First-principles data

[r²SCAN+rVV10] monoclinic BaTeSe2 (P2/m, monoclinic): volume of the conventional unit cell (Z = 1) = 121.0 Å³
[DFT (r2SCAN)] monoclinic CsNaCdO2 (C2/c, monoclinic): cell volume V = 380.6 Å³, number of formula units Z = 4
[HSEsol] cubic Zr3Ni3Sb4 (I-43d, cubic): unit cell volume = 722.0 Å³, number of formula units Z = 4, volume per atom = 18.05 Å³
[DFT (r2SCAN)] monoclinic Cu2HgGeS2Se2 (C2, monoclinic): unit cell volume (Z = 2) = 343.8 Å³
[r²SCAN+rVV10] orthorhombic GdMg2Ir (Cmcm, orthorhombic): cell volume (16 atoms) = 342.4 Å³, volume per atom = 21.40 Å³
[SCAN] RuGaGe (F-43m): cell volume V (Z = 4) = 196.2 Å³
[DFT (r2SCAN)] tetragonal Hf4VCN4 (I4mm, tetragonal): volume of the unit cell = 224.9 Å³, number of formula units Z = 2
[PET-OMat-S (machine-learned potential)] rhombohedral MnFe2Al4 (R-3m, rhombohedral): unit cell volume (hexagonal axes) = 284.6 Å³, number of formula units Z = 3, volume per atom = 13.55 Å³
[r²SCAN+D3(BJ)] Zr2Sn2S5Se3 (P3m1): unit cell volume = 286.9 Å³, number of formula units Z = 1, volume per atom = 23.91 Å³
[DFT (r2SCAN)] Rb2KHgF5 (Immm): cell volume V = 374.4 Å³, number of formula units Z = 2, volume per atom = 20.80 Å³
[DFT (PBEsol)] NaLiTe (Pnma): volume of the conventional unit cell (12 atoms) = 287.4 Å³
[rVV10] trigonal SnB2O3H2 (P31m, trigonal): cell volume V (8 atoms) = 80.71 Å³, volume per atom = 10.09 Å³
[r²SCAN+rVV10] Hg4SeS3 (P3221): unit cell volume = 586.3 Å³, number of atoms in the cell = 24
[r²SCAN+rVV10] orthorhombic VCl2 (Pnnm, orthorhombic): unit-cell volume (18 atoms) = 369.4 Å³, volume per atom = 20.52 Å³
[DFT (PBEsol)] tetragonal CaPt4Ge2 (P42/mnm, tetragonal): cell volume (Z = 2) = 237.9 Å³, volume per atom = 16.99 Å³
[DFT-LDA] orthorhombic ordered Sn0.5Ge0.5O2 (Cmmm, orthorhombic): unit cell volume = 125.8 Å³, number of atoms in the cell = 12